At the SCAN+rVV10 level, TeAs₂ (#164) (+0.75% strain applied along the [11̄00] axis) shows a strain energy of 0.307 meV/atom and a σ (uniaxial, tension positive) of 0.563 GPa.
At the rigid-ion Morse (force field) level, TiO2(B) (C2/m) (+1% uniaxial strain along [100]) (remark: doubtful: it relaxed to a cell whose proportions differ from the given one's by over 8%) shows a strain energy of 0.126 meV/atom and a σ (uniaxial, tension positive) of 0.377 GPa.